First-principles data

r2SCAN meta-GGA run on ZnAlPS (space group Pmc2_1, orthorhombic) finished: cell volume V (Z = 4) = 321.1 Å³
DFT (PBEsol) run on LaMnRuP2 (space group C2, monoclinic) finished: cell volume V (30 atoms) = 485.3 Å³
PET-OMAD-S (machine-learned potential) run on Ta7Li6 (space group R-3m, rhombohedral) finished: cell volume V (hexagonal axes, 39 atoms) = 602.2 Å³
r2SCAN meta-GGA run on NaCuNiF6 (space group R3) finished: cell volume V (hexagonal axes, Z = 3) = 319.7 Å³, volume per atom = 11.84 Å³
DFT (PBEsol) run on Cd6S5Te (space group P3m1, trigonal) finished: cell volume V (12 atoms) = 314.6 Å³
DFT (PBEsol) run on Li2TiGeO5 (space group P4/nmm, tetragonal) finished: cell volume V = 193.0 Å³, number of formula units Z = 2
r2SCAN+rVV10 run on K2PdClF3 (space group Amm2, orthorhombic) finished: cell volume V (Z = 2) = 266.4 Å³
DFT (PBEsol) run on BaZnTiSe4 (space group P4/nbm) finished: cell volume V = 396.2 Å³, number of formula units Z = 2